DFT results

[DFT-r2SCAN] Os₃Fe₆TiY₂B₆ [R3̄m]: largest atomic moment = 2.06 μB, magnetisation = 0.00 T, size of the spin polarisation at Fermi level = 0.00 %
[r²SCAN+rVV10] 3R-ZrCl2 [R3m], at 300 K: frequency below which heat is carried (50%) = 90 cm-1, frequency below which heat is carried (90%) = 146 cm-1
[DFT-r2SCAN] PaScGe₂O₈ [I4̄m2]: distance to the next valence band = 0.00 eV
[r²SCAN+rVV10] trigonal SiO₂(101̄0)/hexagonal AlN(112̄0) junction: shortest distance across = 1.74 Å
[DFT-r2SCAN] Co₂Mn [P3̄m1]: quadrupole coupling size (Co) = 15.5 MHz, highest NQR line (Co) = 3.32 MHz
[r²SCAN+U shifted to the HSE06 gap] CoYBa₂O₅ [P2₁/c]: refractive index at 589 nm (along b) = 1.97, refractive index at 589 nm (at 18° from c) = 1.99, refractive index at 589 nm (at 13° from a) = 2.06
[DFT-r2SCAN] Zn₃Mg₃S₂Te₃Se [Cm], +1% [010] uniaxial strain: longest distance from Mg to its first shell of neighbours = 2.788 Å, mean transverse strain = -0.312 %
[r²SCAN+rVV10] AgCuLa₂Zn₂P₄ [Cm]: formation energy = -0.9 eV/atom
[r²SCAN+U] CoAg₂F₆ [P2₁/c]: bulk over shear modulus = 2.78, longitudinal sound speed = 3.13 km/s, transverse sound speed = 1.54 km/s, mean sound speed = 1.73 km/s, Debye temperature = 213 K, minimum lattice thermal conductivity = 0.59 W/(m K)
[r²SCAN+rVV10 with HSE06 band edges] rhombohedral BiI3 [R-3], F on I's site, in equilibrium with the phases into which the crystal would decompose: formation energy with Fermi level at valence band top (charge +2) = 1.18 eV, formation energy with Fermi level at valence band top (charge 0) = 0.62 eV, formation energy with Fermi level at valence band top (charge -1) = 3.52 eV, formation energy with Fermi level at valence band top (charge -2) = 5.50 eV
[DFT-r2SCAN] amorphous Fe80B15Cr5 (remark: a learned potential made the glass): density = 7.37 g/cm³
[DFT-r2SCAN] Ni3Sn-type Al₃La(101̄1) [P6₃/mmc], terminated by 2 Al over La: surface energy = 1.2 J/m2
[r²SCAN+rVV10] C10H12CuN4O6 [P-1]: energy above hull = 160 meV/atom, cohesive energy = 4.87 eV/atom, density = 1.96 g/cm³
[DFT-PBEsol] Ga3AlP3N [Amm2]: lowest optical phonon at the zone centre (negative if imaginary) = 72.24 cm⁻¹
[DFT-PBEsol] PtSr₂H₄ [I4/mmm], -1% biaxial strain parallel to (001): lowest optical phonon at the zone centre (negative if imaginary) = 88.66 cm⁻¹
[DFT-r2SCAN] Sn₂PtRhMg₄ [P6̄m2]: permittivity at 633 nm (ε1) = 1.1, permittivity at 633 nm (ε2) = 19